DFT results

1. Mg6Bi2PN (space group Fm-3m), electrons: HSE06 + SOC highest power factor normalised by the relaxation time at 300 K 7.7 ×10¹⁰ W/(m K² s), highest power factor normalised by the relaxation time at 600 K 27 ×10¹⁰ W/(m K² s), highest power factor normalised by the relaxation time at 900 K 54 ×10¹⁰ W/(m K² s)
2. ScNiGa (space group Pnma): r2SCAN meta-GGA ⟨V_Bader⟩(Sc) 11.1 Å3, ⟨V_Bader⟩(Ni) 17.8 Å3, ⟨V_Bader⟩(Ga) 17.7 Å3
3. Mg2ZrN2 (space group P-3m1), -3% uniaxial strain along [0001]: MN15-L calculated bandgap 0.00 eV
4. Cu2CdSiS4 (space group Pmn21): r2SCAN+rVV10 E_coh 3.98 eV per atom
5. HgCdTeSe (space group No. 160): r2SCAN+rVV10 Hg–Se nearest-neighbor distance 2.67 Å, Cd–Se nearest-neighbor distance 2.69 Å, Hg–Te nearest-neighbor distance 2.79 Å
6. La₅Ga₂Te (space group No. 140): r2SCAN meta-GGA La–Ga nearest-neighbor distance 3.07 Å, La–Te nearest-neighbor distance 3.34 Å
7. Cs₂SrVI₆ (space group No. 225): r2SCAN+U+rVV10 ΔE_f -1.51 eV per atom
8. Mg₁₄ZrAl (space group No. 38): r2SCAN meta-GGA hyperbolic window width 0.00 eV, interband ε_2 averaged over 800–2500 nm 72